DFT results

With PBEsol+DMFT, we obtain for Ir₂NiO₆ (#136) an electronic heat capacity coefficient γ of 21.681 mJ/(mol K²).

Calculations on Sc₃Pt₃Zn (#63) with DFT-r2SCAN yield an energy above hull of 77 meV/atom, a cohesive energy of 5.48 eV/atom, a states at Fermi level of 0.64 per eV per atom, an unenhanced Sommerfeld coefficient of 10.50 mJ/(mol K²), a density of 10.12 g/cm³ and a formation energy with spin-orbit coupling of -1.100 eV/atom.

Calculations on Hf₄V₂In₅ (#10) with DFT-r2SCAN yield an energy above hull of 42 meV/atom, a cohesive energy of 4.42 eV/atom, a states at Fermi level of 0.42 per eV per atom, an unenhanced Sommerfeld coefficient of 10.9 mJ/(mol K²), a density of 9.91 g/cm³ and a formation energy with spin-orbit coupling of -0.171 eV/atom.

With DFT-r2SCAN, we obtain for CaIrPt (#74) an energy above hull of 10 meV/atom, a cohesive energy of 5.74 eV/atom, a states at Fermi level of 0.50 per eV per atom, an unenhanced Sommerfeld coefficient of 3.51 mJ/(mol K²), a density of 13.02 g/cm³ and a formation energy with spin-orbit coupling of -0.765 eV/atom.

Calculations on CsCl-type cesium iodide (CsI) with DFT (LDA) yield a mean linear thermal expansion coefficient at 300 K of 38.88 10⁻⁶/K, a mean Grüneisen parameter at 300 K of 2.057, a heat capacity at constant pressure at 300 K of 53.14 J/(mol K) and an entropy at 298.15 K of 117.52 J/(mol K). In experiments on CsI (Pm-3m), the linear thermal expansion coefficient is 48.6 10⁻⁶/K (traces of 0.01% Na, 0.05% Rb), the Grüneisen parameter is 2 (expansion), the heat capacity is 52.2 J/(mol K) and the standard entropy is 123.1 J/(mol K) (298 K).

Calculations on Pd₇BiSb₂ (#139) with DFT-r2SCAN yield an energy above hull of 71 meV/atom, a cohesive energy of 3.94 eV/atom, a states at Fermi level of 0.58 per eV per atom, an unenhanced Sommerfeld coefficient of 13.7 mJ/(mol K²), a density of 10.75 g/cm³ and a formation energy with spin-orbit coupling of -0.305 eV/atom.

Calculations on Ba₃Cu₂Sn₄ (#12) with DFT-r2SCAN yield an energy above hull of 40 meV/atom, a cohesive energy of 3.56 eV/atom, a states at Fermi level of 0.61 per eV per atom, an unenhanced Sommerfeld coefficient of 12.87 mJ/(mol K²), a density of 5.85 g/cm³ and a formation energy with spin-orbit coupling of -0.571 eV/atom.

With DFT-r2SCAN, we obtain for NiPd₄Cu₅ (#123) an energy above hull of 35 meV/atom, a cohesive energy of 4.13 eV/atom, a states at Fermi level of 0.55 per eV per atom, an unenhanced Sommerfeld coefficient of 13.0 mJ/(mol K²) and a density of 10.41 g/cm³.

With r2SCAN+U, we obtain for Sr₄Ti₃NbO₁₂ (#229) an energy above hull of 4 meV/atom, a states at Fermi level of 0.21 per eV per atom, an unenhanced Sommerfeld coefficient of 9.8 mJ/(mol K²) and a density of 5.27 g/cm³.

Calculations on HfScTi₂P₂ (#99) with PBEsol+DMFT yield an electronic heat capacity coefficient γ of 8.274 mJ/(mol K²).

With DFT-r2SCAN, we obtain for Mg₄HfIn₅ (#123) an energy above hull of 32 meV/atom, a cohesive energy of 2.66 eV/atom, a states at Fermi level of 0.43 per eV per atom, an unenhanced Sommerfeld coefficient of 10.2 mJ/(mol K²), a density of 6.33 g/cm³ and a formation energy with spin-orbit coupling of -0.144 eV/atom.

Calculations on VSbO₅ (#15) with r2SCAN+U, harmonic yield a ratio of the lowest phonon gap's upper edge to its lower (1 if there is no gap) by r2SCAN+U of 1.4, a zero-point energy by r2SCAN+U of 77.3 meV per atom and a vibrational entropy at 298 K by r2SCAN+U of 128.8 J/(mol K).

With DFT-r2SCAN, we obtain for MoZn6 (Fm-3m) an energy above hull of 4 meV/atom, a cohesive energy of 2.11 eV/atom, a states at Fermi level of 0.40 per eV per atom, an unenhanced Sommerfeld coefficient of 6.58 mJ/(mol K²) and a density of 7.33 g/cm³.

Calculations on melt-quenched amorphous Ga₁₁Ge₁₉Se₁₂Te₅₈ with r2SCAN+rVV10 (remark: a learned potential made the glass) yield a vibrational entropy at 300 K of 5.47 k_B per atom and a zero-point energy of 21.8 meV/atom.

With PBEsol+DMFT, we obtain for CoPt₂Cu (#123) an electronic heat capacity coefficient γ of 48.64 mJ/(mol K²).

Calculations on KNdO₂ (#194) with a learned potential, harmonic, on a structure that the potential relaxed and DFT didn't yield a ratio of the lowest phonon gap's upper edge to its lower (1 if there is no gap) by a learned potential of 1.08, a zero-point energy by a learned potential of 43.3 meV per atom and a vibrational entropy at 298 K by a learned potential of 108.4 J/(mol K).